RhVTa2 in P4/mmm, No. 123
functional: PET-OMat-S (machine-learned potential)
lowest optical phonon at the zone centre (negative if imaginary): 101.6 cm⁻¹

PdSiS3 in C2/m, No. 12
functional: r2SCAN+rVV10
lowest optical phonon at the zone centre (negative if imaginary): 51.86 cm⁻¹

AsSeCl in P3m1, No. 156
functional: HSE06+D3
lowest optical phonon at the zone centre (negative if imaginary): 89.00 cm⁻¹

ordered Mg0.2Hg0.8S0.8Se0.2 in R3m, No. 160, +1.6% (0001) biaxial strain
functional: BEEF-vdW
lowest optical phonon at the zone centre (negative if imaginary): 15.88 cm⁻¹

Fe2CaAs2 in P-3m1, No. 164
functional: HSE06 hybrid DFT
remark: not the ground state; doubtful
lowest optical phonon at the zone centre (negative if imaginary): -324.0 cm⁻¹

NbMo2CrO6 in R3
functional: DFT (PBEsol)
remark: doubtful
lowest optical phonon at the zone centre (negative if imaginary): 175.1 cm⁻¹

chalcopyrite CdGeAs2, [110] axis strained by +3%, remaining dimensions unchanged
functional: DFT (PBEsol)
lowest optical phonon at the zone centre (negative if imaginary): 44.29 cm⁻¹

Sr2Ba2AsSbI2 in P2/m, No. 10
functional: r2SCAN meta-GGA
lowest optical phonon at the zone centre (negative if imaginary): 23.62 cm⁻¹

Al2InPAs2 in P3m1, No. 156, uniaxially strained by +1% along [0001]
functional: r2SCAN meta-GGA
lowest optical phonon at the zone centre (negative if imaginary): 54.02 cm⁻¹
mean lattice thermal conductivity at 300 K: 21.92 W/(m K)
lattice thermal conductivity across the c axis at 300 K: 25.75 W/(m K)
lattice thermal conductivity along the c axis at 300 K: 14.25 W/(m K)
mean lattice thermal conductivity at 300 K with a single isotope of each element: 21.94 W/(m K)

lonsdaleite-type Sn
functional: WC
lowest optical phonon at the zone centre (negative if imaginary): 26.22 cm⁻¹

AgCuCo2O4 in P-6m2, on the lattice of AgCuFe2O4
functional: DFT (PBEsol)
lowest optical phonon at the zone centre (negative if imaginary): 56.52 cm⁻¹

ordered In0.5Al0.25Ga0.25As0.5Sb0.5 in Pm, No. 6
functional: r2SCAN meta-GGA
lowest optical phonon at the zone centre (negative if imaginary): 44.43 cm⁻¹

Co2Ca2BSi in Immm, No. 71, -3% (100) biaxial strain
functional: DFT (PBEsol)
lowest optical phonon at the zone centre (negative if imaginary): 105.2 cm⁻¹

PtSn2Zr2S10 in P-3m1, No. 164
functional: rVV10
lowest optical phonon at the zone centre (negative if imaginary): 15.65 cm⁻¹

Rb2AgIrCl6 in P-3m1
functional: PET-OMat-S (machine-learned potential)
lowest optical phonon at the zone centre (negative if imaginary): 30.22 cm⁻¹

MgHe2TiF6 in Fm-3m, No. 225
functional: DFT (PBEsol)
lowest optical phonon at the zone centre (negative if imaginary): 71.12 cm⁻¹
mean electronic relative permittivity: 2.273
long-wavelength refractive index (mean over directions): 1.508
birefringence (extraordinary less ordinary index): 0.000

Mn2PtFe3 in Cmmm, No. 65, at the lattice parameters of Fe3PtPd2
functional: DFT (PBEsol)
lowest optical phonon at the zone centre (negative if imaginary): 98.37 cm⁻¹

SnHgCu2Te4 in I-42m, No. 121
functional: MACE-MPA-0 (machine-learned potential)
lowest optical phonon at the zone centre (negative if imaginary): 38.79 cm⁻¹

AlGa2BSb4 in P3m1, No. 156
functional: PET-OMat-S (machine-learned potential)
lowest optical phonon at the zone centre (negative if imaginary): 35.39 cm⁻¹

InMn in P4/mmm, No. 123
functional: AM05
lowest optical phonon at the zone centre (negative if imaginary): 167.4 cm⁻¹

gamma-KNO3
functional: DFT (PBEsol)
lowest optical phonon at the zone centre (negative if imaginary): 88.03 cm⁻¹

CaNaBN2 in I-4m2, No. 119
functional: PET-OMAD-S (machine-learned potential)
lowest optical phonon at the zone centre (negative if imaginary): 126.3 cm⁻¹

Ga3ScO6 in P-6m2, No. 187
functional: SevenNet-l3i5 (machine-learned potential)
lowest optical phonon at the zone centre (negative if imaginary): 78.36 cm⁻¹

W2InGaO8 in Imm2, at 3 GPa
functional: DFT (PBEsol)
lowest optical phonon at the zone centre (negative if imaginary): 83.82 cm⁻¹